Task: estimate the r²SCAN+D3(BJ) result for InB3N4 (space group Imm2).
Answer: unit-cell volume (Z = 2) 181.7 Å³

Task: estimate the DFT (r2SCAN) result for Ta6MoW4Co (space group Imm2).
Answer: unit-cell volume (Z = 2) 392.9 Å³

Task: estimate the PET-OMat-S (machine-learned potential) result for VAu (space group P4/mmm) (remark: not the ground state).
Answer: unit-cell volume 31.33 Å³, number of atoms in the cell 2 and volume per atom 15.66 Å³

Task: estimate the PBEsol+D3(BJ) result for ordered CdSe0.5Te0.5 (space group Pmn21).
Answer: unit-cell volume (8 atoms) 244.5 Å³

Q: What does r²SCAN+D3(BJ)-ATM give for LiCa2PSe (space group P4/mmm)?
A: The unit-cell volume is 128.8 Å³, the number of atoms in the cell is 5 and the volume per atom is 25.75 Å³.

Q: What does SCAN give for ordered In0.75Ga0.25N (space group P3m1)?
A: The unit-cell volume (8 atoms) is 116.0 Å³.

Q: What does MACE-MPA-0 (machine-learned potential) give for BaOsRuO6 (space group P312)?
A: The unit-cell volume (9 atoms) is 141.6 Å³.

Task: estimate the HSE12 result for PtTe (space group Cmcm).
Answer: unit-cell volume 171.7 Å³ and number of formula units Z 4